alpha-alane (AlH3)
functional: LDA
softest optical mode frequency at q = 0 (negative if unstable): 285.7 cm^-1
mean linear expansion coefficient α at 300 K: 8.133 ppm/K
linear thermal expansion coefficient perpendicular to the c axis at 300 K: 10.22 ppm/K
c-axis coefficient of thermal expansion (CTE) at 300 K: 3.961 ppm/K
heat-capacity-weighted average of the mode Grüneisen parameters at 300 K: 0.467
constant-pressure heat capacity (Cp) at 300 K: 39.732 J/(mol K)
expt.: heat capacity = 9.61 cal/(mol K) (hexagonal, 298.15 K, calorimetry)

Li4Co5O10 [No. 12]
functional: PET-OMat, harmonic, at constant volume, on a structure that the potential relaxed and DFT didn't
MLIP harmonic CV(298 K): 346 J/(mol K)

Heusler ThAu2In, temperature: 300
functional: self-consistent phonons (a learned potential corrected by PBEsol, on DFT's structure as the potential relaxed it when warm)
phonon entropy Sph (300 K, SCPH, PBEsol-corrected machine-learning force field): 205.2 J/(mol K)
onset temperature of dynamic stability by SCPH using a PBEsol-corrected machine-learning potential: 0.0 K

Li3LaBi2 [No. 164]
functional: r²SCAN, harmonic
vibrational entropy S_vib at 298 K (r2SCAN): 215.4 J/(mol K)
lowest phonon frequency at cell-doubling wave vectors from r2SCAN (negative values denote imaginary modes): 34 cm^-1
highest Γ-point phonon frequency without LO-TO splitting (r2SCAN): 348 cm^-1
average phonon frequency (r2SCAN): 176 cm^-1
DFT-r2SCAN zero point energy: 32.7 meV/atom
r²SCAN minimum phonon frequency (negative if imaginary, otherwise set to 0): 0 cm^-1

B1 PbSe
functional: PET-OMAD-S (machine-learned potential)
mean linear expansion coefficient α at 300 K: 22.06 ppm/K
heat-capacity-weighted average of the mode Grüneisen parameters at 300 K: 2.199
constant-pressure heat capacity (Cp) at 300 K: 51.36 J/(mol K)
third-law entropy at 298.15 K: 105.36 J/(mol K)
expt.: linear thermal expansion coefficient = 19.5 10⁻⁶/K (rock-salt, 300 K), Grüneisen parameter = 1.65 (NaCl type), heat capacity = 50 J/(mol K) (cubic, single crystal), standard entropy = 102.5 J/(mol K) (298 K)

rock-salt SrO [Fm-3m], at 3 GPa
functional: PBEsol
mean linear expansion coefficient α at 300 K: 10.58 ppm/K
heat-capacity-weighted average of the mode Grüneisen parameters at 300 K: 1.517
constant-pressure heat capacity (Cp) at 300 K: 45.14 J/(mol K)
third-law entropy at 298.15 K: 52.74 J/(mol K)
expt.: SrO (Fm-3m) at ambient pressure: linear thermal expansion coefficient = 13.9 10⁻⁶/K (293 to 1473 K), Grüneisen parameter = 1.74, heat capacity = 10.67 cal/(mol K) (298 K); SrO (cubic, Fm-3m) at ambient pressure: standard entropy = 55.5 J/(mol K) (298 K)

Ti [No. 191], at 6 GPa
functional: PBEsol
third-law entropy at 298.15 K: 28.77 J/(mol K)
expt.: Ti (P63/mmc) at ambient pressure: standard entropy = 30.72 J/(mol K) (298 K)

B2 ThTe
functional: r²SCAN+rVV10, harmonic
r2SCAN ratio of the top to the bottom of the first phonon gap (1 if gapless): 1
DFT-r2SCAN zero point energy: 18.9 meV/atom
vibrational entropy S_vib at 298 K (r2SCAN): 87.4 J/(mol K)

Li3Cu2SbO6 [C2/c]
functional: a learned potential, quasi-harmonic to first order, at constant pressure, on a structure that the potential relaxed and DFT didn't
constant-pressure heat capacity at 300 K from a machine-learning potential: 235 J/(mol K)

Ti5As6 [P-31m]
functional: a learned potential, harmonic, on a structure that the potential relaxed and DFT didn't
upper-to-lower edge frequency ratio of the lowest phonon band gap (machine-learning potential, 1 if no gap): 1
zero-point energy from a machine-learned potential: 35.7 meV/atom
MLIP vibrational entropy S_vib at 298 K: 328 J/(mol K)

YP [No. 225]
functional: PET-OMAD-S (machine-learned potential)
mean linear expansion coefficient α at 300 K: 10.54 ppm/K
heat-capacity-weighted average of the mode Grüneisen parameters at 300 K: 1.691
constant-pressure heat capacity (Cp) at 300 K: 46.42 J/(mol K)
third-law entropy at 298.15 K: 56.36 J/(mol K)

Rb4BrCl3 [No. 221]
functional: PBEsol
average high-frequency dielectric constant: 2.439
mean linear expansion coefficient α at 300 K: 38.73 ppm/K
heat-capacity-weighted average of the mode Grüneisen parameters at 300 K: 1.645
constant-pressure heat capacity (Cp) at 300 K: 207.84 J/(mol K)
third-law entropy at 298.15 K: 396.32 J/(mol K)
zero-frequency electronic refractive index (directional average): 1.562

NiH [Fm-3m]
functional: PET-OMAD-S (machine-learned potential)
mean linear expansion coefficient α at 300 K: 7.765 ppm/K
heat-capacity-weighted average of the mode Grüneisen parameters at 300 K: 1.363
constant-pressure heat capacity (Cp) at 300 K: 30.84 J/(mol K)
third-law entropy at 298.15 K: 29.54 J/(mol K)

K2BaSrAs2 [No. 187]
functional: a learned potential, harmonic, on a structure that the potential relaxed and DFT didn't
upper-to-lower edge frequency ratio of the lowest phonon band gap (machine-learning potential, 1 if no gap): 1
zero-point energy from a machine-learned potential: 19.3 meV/atom
MLIP vibrational entropy S_vib at 298 K: 266.4 J/(mol K)

NaCl-type BaTe
functional: PBEsol
mean linear expansion coefficient α at 300 K: 14.83 ppm/K
heat-capacity-weighted average of the mode Grüneisen parameters at 300 K: 1.464
constant-pressure heat capacity (Cp) at 300 K: 50.18 J/(mol K)
third-law entropy at 298.15 K: 100.24 J/(mol K)
expt.: standard entropy = 99.6 J/(mol K) (298 K)

SrCd2As2 [No. 12]
functional: PET-OMAD-S (machine-learned potential)
mean linear expansion coefficient α at 300 K: 14.84 ppm/K
heat-capacity-weighted average of the mode Grüneisen parameters at 300 K: 1.401
constant-pressure heat capacity (Cp) at 300 K: 123.30 J/(mol K)
third-law entropy at 298.15 K: 211.35 J/(mol K)